Computed values

Crystal & Space group & Method & Result \\
\hline
L12 Ni3Pt & Pm-3m & DFT (r2SCAN) & unit cell volume (Z = 1) 47.60 Å³; volume per atom 11.90 Å³ \\
BeCO$_{3}$ & P6$_{3}$/m, No. 176 & r²SCAN+rVV10 & unit-cell volume 110.6 Å³; number of formula units Z 2 \\